{"formula": "Ba2NiUO6", "sg": "Fm-3m, no. 225", "case": "Si interstitial (Si_i)", "xc": "r²SCAN+U", "E_bind (single Si interstitial) [eV]": 0.95, "volume change on inserting one Si atom [Å3]": 30.4, "difference in total cell magnetic moment (with minus without one interstitial Si atom) [Bohr magnetons]": 2}